Computed values

## LuB6O9(OH)3 in R3c
r2SCAN + SOC results
energy separation of the spin-split valence bands: 3 meV
spin splitting ΔCB: 0.00 meV

## Tl2HgI2F2 in C2/m, No. 12
r2SCAN + SOC results
energy separation of the spin-split valence bands: 0.00 meV
valence-band spin-splitting constant: 0.00 eV Å
spin splitting ΔCB: 0.00 meV
spin-splitting coefficient α for conduction electrons: 0.00 eV Å

## SrSb2S4 in Cmcm, No. 63
r2SCAN + SOC results
energy separation of the spin-split valence bands: 0.00 meV
valence-band spin-splitting constant: 0.00 eV Å
spin splitting ΔCB: 0.00 meV
spin-splitting coefficient α for conduction electrons: 0.00 eV Å

## Ag2MgTiS4 (silver magnesium titanium sulfide) in I-4, No. 82
r2SCAN + SOC results
energy separation of the spin-split valence bands: 16 meV
spin splitting ΔCB: 0.00 meV

## Tl2H2S in C2/m, No. 12
r2SCAN + SOC results
energy separation of the spin-split valence bands: 0.00 meV
valence-band spin-splitting constant: 0.00 eV Å
spin splitting ΔCB: 0.00 meV
spin-splitting coefficient α for conduction electrons: 0.00 eV Å

## Rb4HI2Cl in P2/m, No. 10
r2SCAN + SOC results
energy separation of the spin-split valence bands: 0.00 meV
valence-band spin-splitting constant: 0.00 eV Å
spin splitting ΔCB: 0.00 meV
spin-splitting coefficient α for conduction electrons: 0.00 eV Å

## C10H16CdN6NiO2 in C2/c, No. 15
r2SCAN + SOC results
energy separation of the spin-split valence bands: 0.00 meV
valence-band spin-splitting constant: 0.00 eV Å
spin splitting ΔCB: 0.00 meV
spin-splitting coefficient α for conduction electrons: 0.00 eV Å

## CsSbSiS4 in P2_1/m, No. 11
r2SCAN + SOC results
energy separation of the spin-split valence bands: 0.00 meV
valence-band spin-splitting constant: 0.00 eV Å
spin splitting ΔCB: 0.00 meV
spin-splitting coefficient α for conduction electrons: 0.00 eV Å

## Ga2TiO5 (gallium titanium oxide) in P2_1, No. 4
r2SCAN + SOC results
energy separation of the spin-split valence bands: 0.00 meV
spin splitting ΔCB: 0.00 meV

## CdTiSiO5 in C2/c, No. 15
r2SCAN + SOC results
energy separation of the spin-split valence bands: 0.00 meV
valence-band spin-splitting constant: 0.00 eV Å
spin splitting ΔCB: 0.00 meV
spin-splitting coefficient α for conduction electrons: 0.00 eV Å

## Sb3O4F in Cc, No. 9
r2SCAN + SOC results
energy separation of the spin-split valence bands: 3 meV
spin splitting ΔCB: 83 meV
spin-splitting coefficient α for conduction electrons: 0.58 eV Å

## Ba2ZnP2 (barium zinc phosphide) in Cmc2_1, No. 36
r2SCAN + SOC results
energy separation of the spin-split valence bands: 0.00 meV
spin splitting ΔCB: 20 meV

## CsKSnSe2S in C2/m, No. 12
r2SCAN + SOC results
energy separation of the spin-split valence bands: 0.00 meV
valence-band spin-splitting constant: 0.00 eV Å
spin splitting ΔCB: 0.00 meV
spin-splitting coefficient α for conduction electrons: 0.00 eV Å

## ordered Rb0.4Na0.6I in C2/m, No. 12
r2SCAN + SOC results
energy separation of the spin-split valence bands: 0.00 meV
valence-band spin-splitting constant: 0.00 eV Å
spin splitting ΔCB: 0.00 meV
spin-splitting coefficient α for conduction electrons: 0.00 eV Å

## RbAgAl2Br8 (rubidium silver aluminum bromide) in P-3, No. 147
r2SCAN + SOC results
energy separation of the spin-split valence bands: 0.00 meV
valence-band spin-splitting constant: 0.00 eV Å
spin splitting ΔCB: 0.00 meV
spin-splitting coefficient α for conduction electrons: 0.00 eV Å

## Mg2CdP2 (magnesium cadmium phosphide) in P3m1, No. 156
r2SCAN + SOC results
energy separation of the spin-split valence bands: 12 meV
valence-band spin-splitting constant: 0.18 eV Å
spin splitting ΔCB: 6 meV

## Sr(NH2)2 (strontium amide) in P2_1/c, No. 14
r2SCAN + SOC results
energy separation of the spin-split valence bands: 0.00 meV
valence-band spin-splitting constant: 0.00 eV Å
spin splitting ΔCB: 0.00 meV
spin-splitting coefficient α for conduction electrons: 0.00 eV Å

## K2LiCdBr5 (potassium lithium cadmium bromide) in Cmc2_1, No. 36
r2SCAN + SOC results
energy separation of the spin-split valence bands: 0.00 meV
valence-band spin-splitting constant: 0.05 eV Å
spin splitting ΔCB: 0.00 meV

## TeO2 (tellurium dioxide) in P-1, No. 2
r2SCAN + SOC results
energy separation of the spin-split valence bands: 0.00 meV
valence-band spin-splitting constant: 0.00 eV Å
spin splitting ΔCB: 0.00 meV
spin-splitting coefficient α for conduction electrons: 0.00 eV Å

## Ga3O3N in Pm
r2SCAN + SOC results
energy separation of the spin-split valence bands: 0.00 meV
spin splitting ΔCB: 0.00 meV

## RbBi(SeO4)2 in P-3, No. 147
r2SCAN + SOC results
energy separation of the spin-split valence bands: 0.00 meV
valence-band spin-splitting constant: 0.00 eV Å
spin splitting ΔCB: 0.00 meV
spin-splitting coefficient α for conduction electrons: 0.00 eV Å

## AsS5Cl in P1, No. 1
r2SCAN + SOC results
energy separation of the spin-split valence bands: 47 meV
spin splitting ΔCB: 13 meV
spin-splitting coefficient α for conduction electrons: 0.10 eV Å

## KCa2ReN4 in Pmn21
r2SCAN + SOC results
energy separation of the spin-split valence bands: 1 meV
spin splitting ΔCB: 6 meV

## C10H5BrCl2N2 in P2_1, No. 4
r2SCAN + SOC results
energy separation of the spin-split valence bands: 5 meV
valence-band spin-splitting constant: 0.05 eV Å
spin splitting ΔCB: 0.00 meV

## K9BiP4S16 in P21212
r2SCAN + SOC results
energy separation of the spin-split valence bands: 0.00 meV
spin splitting ΔCB: 21 meV
spin-splitting coefficient α for conduction electrons: 0.16 eV Å

## CdSn2O2Br2 in C2/m, No. 12
r2SCAN + SOC results
energy separation of the spin-split valence bands: 0.00 meV
valence-band spin-splitting constant: 0.00 eV Å
spin splitting ΔCB: 0.00 meV
spin-splitting coefficient α for conduction electrons: 0.00 eV Å

## RbTlS4 (rubidium thallium sulfide) in P1, No. 1
r2SCAN + SOC results
energy separation of the spin-split valence bands: 58 meV
spin splitting ΔCB: 230 meV

## RbSrNbO4 (rubidium strontium niobium oxide) in P2_1/m, No. 11
r2SCAN + SOC results
energy separation of the spin-split valence bands: 0.00 meV
valence-band spin-splitting constant: 0.00 eV Å
spin splitting ΔCB: 0.00 meV
spin-splitting coefficient α for conduction electrons: 0.00 eV Å

## Rb3Y2SbTe6 in C2/m, No. 12
r2SCAN + SOC results
energy separation of the spin-split valence bands: 0.00 meV
valence-band spin-splitting constant: 0.00 eV Å
spin splitting ΔCB: 0.00 meV
spin-splitting coefficient α for conduction electrons: 0.00 eV Å

## LiCa2LaTe4 (lithium calcium lanthanum telluride) in P2/m, No. 10
r2SCAN + SOC results
energy separation of the spin-split valence bands: 0.00 meV
valence-band spin-splitting constant: 0.00 eV Å
spin splitting ΔCB: 0.00 meV
spin-splitting coefficient α for conduction electrons: 0.00 eV Å

## CaNb4O11 (calcium niobium oxide) in P6_322, No. 182
r2SCAN + SOC results
energy separation of the spin-split valence bands: 0.00 meV
spin splitting ΔCB: 54 meV

## KLiRhF5 (potassium lithium rhodium fluoride) in C2/c, No. 15
r2SCAN + SOC results
energy separation of the spin-split valence bands: 0.00 meV
valence-band spin-splitting constant: 0.00 eV Å
spin splitting ΔCB: 0.00 meV
spin-splitting coefficient α for conduction electrons: 0.00 eV Å